Simulation summary

CdSc2Zr in P4/mmm, No. 123 / rSCAN (remark: doubtful) / ⟨vF⟩: 2.501 10⁵ m/s
HfPo in P63/mmc / PBEsol+SOC (remark: doubtful) / ⟨vF⟩: 3.513 10⁵ m/s
TiZn3 in P4/mmm, No. 123 / HSEsol+SOC (remark: doubtful) / ⟨vF⟩: 7.193 10⁵ m/s